Within r2SCAN meta-GGA, Re1 Ti1 W1 (Cmcm, #63) is found to have a magnetic moment per formula unit of 0.00 μB.

Within r2SCAN meta-GGA, Al1 La2 O4 (I4/mmm, #139) is found to have a net magnetic moment per formula unit of 0.00 μB.

Within HISS, Rb2 S6 Tb3 Tl1 (C2/m, #12) (remark: another spin order may be lower) is found to have a total magnetic moment of 18.0 μB/formula unit.

Within PBE+U, Gd5 Sn1 Zn2 (I4/mcm, #140) (remark: another spin order may be lower) is found to have a magnetic moment per formula unit of 38.51 μB.

Co5 Ga4 Mn1 (P4/mmm, #123) was studied in r2SCAN meta-GGA, where its magnetic moment per formula unit equals 4.8 μB.

Within r2SCAN meta-GGA, SrMg4S5 (R-3m) is found to have a magnetic moment of 0.00 μB/formula unit.

Within HSE06 hybrid DFT, Ba4 O1 Sb2 (I4mm, #107) is found to have a magnetic moment of 0.00 μB/formula unit.

Within r2SCAN+U, Lu2 Ni1 O4 (Pbam, #55) is found to have a total magnetic moment of 0.00 μB/formula unit.

Within r2SCAN+rVV10, Tb4TeS3 (P63/mmc) (remark: 4f moments left out) is found to have a net moment of 0.00 μB/formula unit.

Ti2ZnC MAX phase was studied in r2SCAN meta-GGA, where its total magnetic moment per formula unit equals 0.00 μB.

Within DFT (PBEsol), Co1 Mo1 W2 (Fm-3m, #225) (remark: another spin order may be lower) is found to have a total spin moment of 1.43 μB/formula unit.

Within r2SCAN-L, copper gallium oxide (Pm, #6) is found to have a total spin moment per formula unit of 0.11 μB.